Computed values

| formula | method | remark | result |
|---|---|---|---|
| a-Se56Sb25Ge19 | r2SCAN+rVV10 | a learned potential made the glass | harmonic heat capacity (500 K) 0.277 J/(g K); harmonic heat capacity (600 K) 0.279 J/(g K) |
| amorphous In52Zn36Sn12 oxide | r2SCAN+rVV10 | a learned potential made the glass | harmonic heat capacity (100 K) 0.182 J/(g K); harmonic heat capacity (150 K) 0.262 J/(g K); harmonic heat capacity (200 K) 0.322 J/(g K); harmonic heat capacity (250 K) 0.365 J/(g K); harmonic heat capacity (300 K) 0.396 J/(g K); harmonic heat capacity (400 K) 0.433 J/(g K) |
| a-HfO2-TiO2-ZrO2 (35 mol% TiO2 and 30 mol% ZrO2, balance HfO2) | r2SCAN+rVV10 | a learned potential made the glass | harmonic heat capacity (100 K) 0.156 J/(g K); harmonic heat capacity (150 K) 0.243 J/(g K); harmonic heat capacity (200 K) 0.312 J/(g K); harmonic heat capacity (250 K) 0.364 J/(g K); harmonic heat capacity (300 K) 0.402 J/(g K); harmonic heat capacity (400 K) 0.451 J/(g K) |
| amorphous Zr66Sr18Al16 oxide | r2SCAN+rVV10 | a learned potential made the glass | harmonic heat capacity (100 K) 0.191 J/(g K); harmonic heat capacity (150 K) 0.295 J/(g K); harmonic heat capacity (200 K) 0.376 J/(g K); harmonic heat capacity (250 K) 0.436 J/(g K); harmonic heat capacity (300 K) 0.479 J/(g K); harmonic heat capacity (400 K) 0.534 J/(g K) |
| a-Si0.82Al0.1Ba0.08O0.43N0.96 | r2SCAN+rVV10 | a learned potential made the glass | harmonic heat capacity (100 K) 0.178 J/(g K); harmonic heat capacity (150 K) 0.307 J/(g K); harmonic heat capacity (200 K) 0.424 J/(g K); harmonic heat capacity (250 K) 0.525 J/(g K); harmonic heat capacity (300 K) 0.611 J/(g K); harmonic heat capacity (400 K) 0.738 J/(g K) |
| a-Te84Si16 | r2SCAN+rVV10 | a learned potential made the glass | harmonic heat capacity (500 K) 0.219 J/(g K); harmonic heat capacity (600 K) 0.221 J/(g K) |
| amorphous GeTe4 | r2SCAN+rVV10 | a learned potential made the glass | harmonic heat capacity (100 K) 0.174 J/(g K); harmonic heat capacity (150 K) 0.193 J/(g K); harmonic heat capacity (200 K) 0.201 J/(g K); harmonic heat capacity (250 K) 0.206 J/(g K); harmonic heat capacity (300 K) 0.208 J/(g K); harmonic heat capacity (400 K) 0.211 J/(g K) |
| a-Ge42Se31Te19P8 | r2SCAN+rVV10 | a learned potential made the glass | harmonic heat capacity (500 K) 0.299 J/(g K); harmonic heat capacity (600 K) 0.301 J/(g K) |
| a-C52Si24N14O10 (2.413 g/cc) | r2SCAN+rVV10 | a learned potential made the glass | harmonic heat capacity (500 K) 1.08 J/(g K); harmonic heat capacity (600 K) 1.18 J/(g K) |
| a-Se60S29Ag11 | r2SCAN+rVV10 | a learned potential made the glass | harmonic heat capacity (500 K) 0.355 J/(g K); harmonic heat capacity (600 K) 0.357 J/(g K) |
| a-Al0.52Hf0.38Si0.1O0.7N0.7 | r2SCAN+rVV10 | a learned potential made the glass | harmonic heat capacity (100 K) 0.133 J/(g K); harmonic heat capacity (150 K) 0.212 J/(g K); harmonic heat capacity (200 K) 0.282 J/(g K); harmonic heat capacity (250 K) 0.338 J/(g K); harmonic heat capacity (300 K) 0.382 J/(g K); harmonic heat capacity (400 K) 0.443 J/(g K) |
| a-Te53Ge26P14Si7 | r2SCAN+rVV10 | a learned potential made the glass | harmonic heat capacity (100 K) 0.189 J/(g K); harmonic heat capacity (150 K) 0.221 J/(g K); harmonic heat capacity (200 K) 0.237 J/(g K); harmonic heat capacity (250 K) 0.247 J/(g K); harmonic heat capacity (300 K) 0.253 J/(g K); harmonic heat capacity (400 K) 0.259 J/(g K) |